DFT results

r2SCAN meta-GGA gives Zn5S2SeTe2 (#12) a cell volume V of 401.5 Å³ and a number of formula units Z of 2.

r²SCAN+D3(BJ)-ATM predicts that WC-type ZrTe has a conventional cell volume of 47.88 Å³ and a number of formula units Z of 1.